crystal & space group & functional & remark & energy of mixing from Mg2C and Cd2C in the Fm-3m structure [meV/atom] \\
\hline
MgCd₇C₄ & P4̄3m, No. 215 & DFT (PBEsol) & doubtful: the cell and its end members may not have kept one structure & -8.688 \\